In experiments on MoC (hexagonal) at ambient pressure, the Poisson's ratio is 0.204. gamma-MoC [P-6m2] (at 5 GPa) was studied in PBEsol, where its second-order elastic constant C13 equals 195.5 GPa, its second-order elastic constant C33 equals 932.6 GPa, its second-order elastic constant C44 equals 286.7 GPa, its VRH Poisson's ratio equals 0.225, its longitudinal sound velocity vl (polycrystalline) equals 9.153 km/s and its speed of sound (shear waves, polycrystal) equals 5.453 km/s.
Within r2SCAN+rVV10, UAsTe [I4/mmm] is found to have an E_form of -0.99 eV per atom.
Within HSE06 (with PBE's spin-orbit coupling added), cesium uranate [I4/mmm, no. 139] (gap: HSE06, wavelength: 589, thickness: 500) is found to have a calculated direct–fundamental bandgap difference ΔEg with spin-orbit coupling (SOC) of 0.27 eV.
Within PBEsol, O3-NaRhO2 [R-3m, no. 166] (remark: without LO-TO splitting) is found to have a top zone-centre optical mode of 514 cm^-1.